Calculated properties

When La3P2S (space group P-3m1) is calculated with r²SCAN+rVV10, the states at the Fermi level per eV per atom of its element (La 5d) is 0.42, the states at the Fermi level per eV per atom of its element (La 4f) is 0.065, the states at the Fermi level per eV per atom of its element (P 3p) is 0.067 and the states at the Fermi level per eV per atom of its element (S 3p) is 0.040.